DFT results

Crystal	Functional	Remark	Electron barrier from the lower sheet into the upper [eV]
1L-MgAl₂Se₄/1L-HgI₂	r2SCAN+rVV10 with HSE06 band edges	-	0.631
1L-PtSeS/1L-In2Se3-tet	r2SCAN+rVV10 with HSE06 band edges	-	-0.558
1L-LaOCl/1L-BiOI	r2SCAN+rVV10 with HSE06 band edges	-	2.63
1L-HfNBr/1L-GaSe	r2SCAN+rVV10 with HSE06 band edges	-	-0.676
1L-ZrS₂/1L-W₀.₅Mo₀.₅Se₂	r2SCAN+rVV10 with HSE06 band edges	-	-1.26
1L-PtSSe/1L-HfSe₂	r2SCAN+rVV10 with HSE06 band edges	-	0.828
1L-InSe/1L-BiOBr	r2SCAN+rVV10 with HSE06 band edges	-	0.774
1L-Ca(OH)₂/1L-GaS	r2SCAN+rVV10 with HSE06 band edges	-	2.53
GeS on PdS2	r2SCAN+rVV10 with HSE06 band edges	-	0.817
1L-PtSTe/1L-PtSe₂	r2SCAN+rVV10 with HSE06 band edges	-	0.144
1L-W₀.₇₅Mo₀.₂₅Te₂/1L-ZrSe₂	r2SCAN+rVV10 with HSE06 band edges	unreliable, as it has next to no gap	1.15
1L-PtSeS/1L-HgI₂	r2SCAN+rVV10 with HSE06 band edges	-	-0.672
1L-MoTeS/1L-MoSe₂	r2SCAN+rVV10 with HSE06 band edges	-	-0.873